When boron phosphide in #225 is calculated with r2SCAN, the unit cell volume (Z = 4) is 80.63 Å³. We ran PBEsol on Cu₃AuSr₄ in #25 and found that its volume of the unit cell (Z = 1) is 219.5 Å³ and its volume per atom is 27.44 Å³. We ran PBEsol on ordered Rb₀.₅Na₂.₅As in #71 and found that its unit cell volume is 502.9 Å³ and its number of atoms in the cell is 16. When Hf₂Si₂PBr in #99 is calculated with revPBE, the unit cell volume (Z = 1) is 113.0 Å³. We ran r²SCAN+U on NiCuF₆ in #14 and found that its unit cell volume is 176.8 Å³, its number of formula units Z is 2 and its volume per atom is 11.05 Å³. When RhTi₅ in #123 is calculated with PBEsol, the volume of the conventional unit cell is 94.94 Å³, the number of formula units Z is 1 and the volume per atom is 15.82 Å³. When Sn₂GaLiO₆ in #146 is calculated with PBEsol, the conventional cell volume (hexagonal axes, Z = 3) is 327.7 Å³. We ran PBEsol on Co₂MoTiSi₂ in #11 and found that its conventional cell volume is 149.7 Å³, its number of formula units Z is 2 and its volume per atom is 12.47 Å³.